Simulation summary

Compound; Space group; Method; Result
tetragonal Sr₂Bi₂Ti₂OF₂; I4/mmm; r2SCAN meta-GGA; calculated band gap in the presence of spin-orbit coupling 0.00 eV
orthorhombic HfCoSi; Pnma; r2SCAN meta-GGA; calculated band gap in the presence of spin-orbit coupling 0.00 eV
monoclinic MnAu₂Zn₆; C2/m; r2SCAN meta-GGA; calculated band gap in the presence of spin-orbit coupling 0.00 eV
La5Sn2N2; P4/mmm; r2SCAN+rVV10; calculated band gap in the presence of spin-orbit coupling 0.00 eV
half-Heusler CaAuBi; -; r2SCAN+rVV10; calculated band gap in the presence of spin-orbit coupling 0.00 eV
rhombohedral Cs₄RbK₃Br₈; R3̄m; HSE06 hybrid DFT; calculated band gap in the presence of spin-orbit coupling 5.36 eV
monoclinic Pd₄Pt₃Ga; C2/m; r2SCAN meta-GGA; calculated band gap in the presence of spin-orbit coupling 0.00 eV
triclinic Pt₂Sc₂₃Ga₇O₄₈; P1; HSE06 hybrid DFT; "calculated band gap in the presence of spin-orbit coupling 2.56 eV; crystallographic density Dx 4.86 g/cm3; ΔE vs. competing phases 44 meV per atom"